Calculated properties

| compound | space group | theory | remark | result | lab value |
|---|---|---|---|---|---|
| ordered BaZnGe₀.₅Si₀.₅ | P4mm, No. 99 | DFT-r2SCAN | - | energy above hull 55 meV/atom; cohesive energy 3.07 eV/atom; states at Fermi level 0.11 per eV per atom; unenhanced Sommerfeld coefficient 0.78 mJ/(mol K²); density 5.37 g/cm³ | - |
| intermetallic Sc₆Ni₅Rh | Cmmm, No. 65 | DFT-r2SCAN | - | energy above hull 8 meV/atom; cohesive energy 4.97 eV/atom; states at Fermi level 0.63 per eV per atom; unenhanced Sommerfeld coefficient 17.9 mJ/(mol K²); density 5.84 g/cm³ | - |
| barium holmium rhenium oxide (Ba₂HoReO₆) | Fm3̄m, No. 225 | DFT-r2SCAN | - | energy above hull 0.0 meV/atom; states at Fermi level 0.41 per eV per atom; unenhanced Sommerfeld coefficient 9.7 mJ/(mol K²); density 8.21 g/cm³; net moment without 4f moments 0.00 μB per formula unit; formation energy with spin-orbit coupling -2.937 eV/atom | - |
| B2 TiCu | Pm3̄m, No. 221 | DFT-r2SCAN | - | energy above hull 54 meV/atom; cohesive energy 4.38 eV/atom; states at Fermi level 0.42 per eV per atom; unenhanced Sommerfeld coefficient 1.98 mJ/(mol K²); density 6.44 g/cm³ | Cu0.5Ti0.5 (alloy, amorphous): Sommerfeld coefficient = 4.24 mJ/(mol K²) (melt-spun ribbon, pulse calorimetry); Ti50Cu50 (amorphous): density = 6.25 g/cm³ |
| intermetallic Sr₃In₇Ga₄ | C2/m, No. 12 | DFT-r2SCAN | - | energy above hull 44 meV/atom; cohesive energy 2.81 eV/atom; states at Fermi level 0.34 per eV per atom; unenhanced Sommerfeld coefficient 11.1 mJ/(mol K²); density 6.21 g/cm³ | - |
| Hf₂V₄Ge₃C₃ | C2/c, No. 15 | DFT-r2SCAN | - | energy above hull 33 meV/atom; cohesive energy 6.13 eV/atom; states at Fermi level 0.59 per eV per atom; unenhanced Sommerfeld coefficient 16.7 mJ/(mol K²); density 8.69 g/cm³; formation energy with spin-orbit coupling -0.637 eV/atom | - |
| intermetallic Pt₂AuIn₄ | R3̄m, No. 166 | DFT-r2SCAN | - | energy above hull 32 meV/atom; cohesive energy 3.98 eV/atom; states at Fermi level 0.39 per eV per atom; unenhanced Sommerfeld coefficient 6.51 mJ/(mol K²); density 11.43 g/cm³; formation energy with spin-orbit coupling -0.486 eV/atom | - |
| intermetallic Ca₄Mg₃In₂ | P3̄m1, No. 164 | DFT-r2SCAN | - | energy above hull 51 meV/atom; cohesive energy 2.32 eV/atom; states at Fermi level 0.62 per eV per atom; unenhanced Sommerfeld coefficient 13.14 mJ/(mol K²); density 2.92 g/cm³ | - |
| niobium phosphide (Nb₃P₂) | Pnma, No. 62 | DFT-r2SCAN | - | energy above hull 33 meV/atom; cohesive energy 6.19 eV/atom; states at Fermi level 0.52 per eV per atom; unenhanced Sommerfeld coefficient 6.10 mJ/(mol K²); density 7.11 g/cm³ | - |
| intermetallic MoNi₄Ru | C2/m, No. 12 | DFT-r2SCAN | - | energy above hull 66 meV/atom; cohesive energy 5.06 eV/atom; states at Fermi level 1.00 per eV per atom; unenhanced Sommerfeld coefficient 14.10 mJ/(mol K²); density 10.16 g/cm³ | - |
| intermetallic NiAuZn | P2₁/m, No. 11 | DFT-r2SCAN | - | energy above hull 36 meV/atom; cohesive energy 3.33 eV/atom; states at Fermi level 0.42 per eV per atom; unenhanced Sommerfeld coefficient 3.00 mJ/(mol K²); density 12.84 g/cm³; formation energy with spin-orbit coupling -0.156 eV/atom | - |
| yttrium iron silicide (Y₂Fe₅Si₄) | Fmmm, No. 69 | DFT-r2SCAN | - | energy above hull 117 meV/atom; cohesive energy 4.98 eV/atom; states at Fermi level 0.38 per eV per atom; unenhanced Sommerfeld coefficient 9.9 mJ/(mol K²); density 5.62 g/cm³ | - |
| titanium chromium boride (TiCrB₂) | Amm2, No. 38 | DFT-r2SCAN | - | energy above hull 114 meV/atom; cohesive energy 5.86 eV/atom; states at Fermi level 0.17 per eV per atom; unenhanced Sommerfeld coefficient 1.60 mJ/(mol K²); density 5.46 g/cm³ | - |
| ZnNi₂SbO₆ | R3, No. 146 | r2SCAN+U | - | energy above hull 63 meV/atom; states at Fermi level 0.03 per eV per atom; unenhanced Sommerfeld coefficient 0.7 mJ/(mol K²); density 6.40 g/cm³; formation energy with spin-orbit coupling -1.402 eV/atom | - |
| intermetallic Ti₂FeCo | P4/mmm, No. 123 | DFT-r2SCAN | - | energy above hull 2 meV/atom; cohesive energy 5.01 eV/atom; states at Fermi level 0.44 per eV per atom; unenhanced Sommerfeld coefficient 4.12 mJ/(mol K²); density 6.59 g/cm³ | - |
| yttrium phosphide (Y₄P₃) | R3̄m, No. 166 | r2SCAN+rVV10 | - | energy above hull 26 meV/atom; cohesive energy 5.60 eV/atom; states at Fermi level 0.29 per eV per atom; unenhanced Sommerfeld coefficient 4.83 mJ/(mol K²); density 4.26 g/cm³ | - |
| manganese cobalt germanide (Mn₅Co₆Ge) | Immm, No. 71 | DFT-r2SCAN | - | energy above hull 46 meV/atom; cohesive energy 4.20 eV/atom; states at Fermi level 0.53 per eV per atom; unenhanced Sommerfeld coefficient 14.9 mJ/(mol K²); density 8.45 g/cm³ | - |
| Ga2BiSb | P-4m2 | r2SCAN+rVV10 | - | energy above hull 8 meV/atom; cohesive energy 2.95 eV/atom; states at Fermi level 0.008 per eV per atom; unenhanced Sommerfeld coefficient 0.08 mJ/(mol K²); density 6.52 g/cm³; formation energy with spin-orbit coupling -0.078 eV/atom | - |
| intermetallic PdAg₂Au₂ | P1̄, No. 2 | DFT-r2SCAN | - | energy above hull 17 meV/atom; cohesive energy 3.43 eV/atom; states at Fermi level 0.27 per eV per atom; unenhanced Sommerfeld coefficient 3.20 mJ/(mol K²); density 14.09 g/cm³; formation energy with spin-orbit coupling -0.095 eV/atom | - |
| hafnium zirconium bismuth arsenide (HfZrBiAs) | P6̄m2, No. 187 | DFT-r2SCAN | - | energy above hull 0.0 meV/atom; cohesive energy 5.15 eV/atom; states at Fermi level 0.26 per eV per atom; unenhanced Sommerfeld coefficient 2.44 mJ/(mol K²); density 10.09 g/cm³; formation energy with spin-orbit coupling -0.840 eV/atom | - |
| ordered YGa₁.₅Al₀.₅ | Cm, No. 8 | DFT-r2SCAN | - | energy above hull 49 meV/atom; cohesive energy 4.07 eV/atom; states at Fermi level 0.50 per eV per atom; unenhanced Sommerfeld coefficient 3.54 mJ/(mol K²); density 5.64 g/cm³ | - |
| intermetallic Y₂Co₁₄Ga₃ | R3m, No. 160 | DFT-r2SCAN | - | energy above hull 40 meV/atom; cohesive energy 4.53 eV/atom; states at Fermi level 0.69 per eV per atom; unenhanced Sommerfeld coefficient 31.0 mJ/(mol K²); density 8.07 g/cm³ | - |
| intermetallic LaMgGa₄ | P6/mmm, No. 191 | DFT-r2SCAN | - | energy above hull 17 meV/atom; cohesive energy 3.33 eV/atom; states at Fermi level 0.29 per eV per atom; unenhanced Sommerfeld coefficient 4.08 mJ/(mol K²); density 5.99 g/cm³ | - |
| niobium ruthenium germanide (Nb₅Ru₆Ge) | Immm, No. 71 | DFT-r2SCAN | - | energy above hull 24 meV/atom; cohesive energy 6.48 eV/atom; states at Fermi level 0.76 per eV per atom; unenhanced Sommerfeld coefficient 21.5 mJ/(mol K²); density 10.3 g/cm³ | - |
| zinc platinum oxide (ZnPt₁₂O₁₆) | Fm3̄, No. 202 | DFT-r2SCAN | - | energy above hull 0.0 meV/atom; cohesive energy 4.61 eV/atom; states at Fermi level 0.50 per eV per atom; unenhanced Sommerfeld coefficient 34.2 mJ/(mol K²); density 12.39 g/cm³; formation energy with spin-orbit coupling -0.654 eV/atom | - |
| ordered Mg₀.₅Zn₀.₅Ga | Pnma, No. 62 | DFT-r2SCAN | - | energy above hull 35 meV/atom; cohesive energy 2.30 eV/atom; states at Fermi level 0.26 per eV per atom; unenhanced Sommerfeld coefficient 1.22 mJ/(mol K²); density 5.51 g/cm³ | - |
| intermetallic ZrNb₅Ru₆ | P2/m, No. 10 | DFT-r2SCAN | - | energy above hull 47 meV/atom; cohesive energy 6.63 eV/atom; states at Fermi level 0.58 per eV per atom; unenhanced Sommerfeld coefficient 16.4 mJ/(mol K²); density 10.04 g/cm³ | - |
| intermetallic Li₃PmBi₂ | P3̄m1, No. 164 | DFT-r2SCAN | 4f levels left out | energy above hull 0.0 meV/atom; states at Fermi level 0.03 per eV per atom; unenhanced Sommerfeld coefficient 0.36 mJ/(mol K²); density 6.88 g/cm³; formation energy with spin-orbit coupling -0.816 eV/atom | - |
| MnFeAl | P4/nmm | DFT-r2SCAN | - | energy above hull 45 meV/atom; cohesive energy 4.02 eV/atom; states at Fermi level 0.51 per eV per atom; unenhanced Sommerfeld coefficient 3.57 mJ/(mol K²); density 5.70 g/cm³ | - |
| lutetium nickel phosphide (Lu₂Ni₃P₄) | P4̄m2, No. 115 | DFT-r2SCAN | - | energy above hull 16 meV/atom; cohesive energy 5.09 eV/atom; states at Fermi level 0.29 per eV per atom; unenhanced Sommerfeld coefficient 6.12 mJ/(mol K²); density 8.25 g/cm³ | - |
| Ni₃Sb₂S₂ | I2₁3, No. 199 | DFT-r2SCAN | - | energy above hull 35 meV/atom; cohesive energy 3.89 eV/atom; states at Fermi level 0.27 per eV per atom; unenhanced Sommerfeld coefficient 4.41 mJ/(mol K²); density 6.69 g/cm³; formation energy with spin-orbit coupling -0.324 eV/atom | - |
| intermetallic TiCoNiAl | F4̄3m, No. 216 | DFT-r2SCAN | - | energy above hull 0.0 meV/atom; cohesive energy 5.04 eV/atom; states at Fermi level 0.21 per eV per atom; unenhanced Sommerfeld coefficient 2.00 mJ/(mol K²); density 6.37 g/cm³ | - |